First-principles data

trigonal Cl6 Rb1 Sn1 Tl1 (P-31c) / r²SCAN+rVV10 / main component V<sub>zz</sub> of the EFG tensor at Rb 2.81 ×10²¹ V/m² / electric field gradient asymmetry η at the rubidium nucleus 0.00 / magnitude of C<sub>Q</sub>(Rb) 9.06 MHz / highest ν<sub>NQR</sub>(Rb) 4.53 MHz / main component V<sub>zz</sub> of the EFG tensor at Tl 6.89 ×10²¹ V/m² / electric field gradient asymmetry η at the thallium nucleus 0.00
monoclinic Cs1 F6 Ge2 Rb1 (Pm) / PET-MAD-S 1.6 (machine-learned potential) / lowest zone-centre optic mode frequency (negative when imaginary) 24.20 cm^-1
rhombohedral Ga2 Rh1 Sr1 (R-3m) / r2SCAN / plasma frequency 4.96 eV / rms Fermi velocity ⟨v_F²⟩^(1/2) 6.45 ×10⁵ m/s / λ × ρ<sub>0</sub> 14.9 ×10⁻¹⁶ Ω m² / minimum plasma frequency 1.70 eV / highest plasma frequency ω<sub>p</sub> in any direction 5.96 eV / ρ × λ (best axis) 10.6 ×10⁻¹⁶ Ω m²
monoclinic Ag1 Cl4 Y1 (P2/m) / HSE06 / calculated bandgap energy 4.0 eV